Computed values

The 119Sn Mössbauer spectrum of Sn4PtRh in P4/mmm was studied in DFT (r2SCAN), where its Sn IS vs. CaSnO3 or SnO2 equals 1.90 mm/s, its ΔEQ(Sn) equals 0.46 mm/s, its Vzz(Sn) equals -4.96 ×10²¹ V/m² and its quadrupole asymmetry parameter for tin equals 0.88.